Task: estimate the r2SCAN+SOC result for Mo2Ag6O7ClF3 in P3m1, No. 156.
Answer: valence spin splitting 22 meV and conduction spin splitting 0.00 meV

Q: What does r2SCAN+SOC give for C10H14Cl4 in P21, No. 4?
A: The valence spin splitting is 0.00 meV and the conduction spin splitting is 0.00 meV.

Q: What does r2SCAN+SOC give for MgLiAsO4 in Cmcm, No. 63?
A: The valence spin splitting is 0.00 meV, the valence spin splitting coefficient α is 0.00 eV Å, the conduction spin splitting is 0.00 meV and the conduction spin splitting coefficient α is 0.00 eV Å.

Q: What does r2SCAN+SOC give for TlCuTiSe3 in P21/m?
A: The valence spin splitting is 0.00 meV, the valence spin splitting coefficient α is 0.00 eV Å, the conduction spin splitting is 0.00 meV and the conduction spin splitting coefficient α is 0.00 eV Å.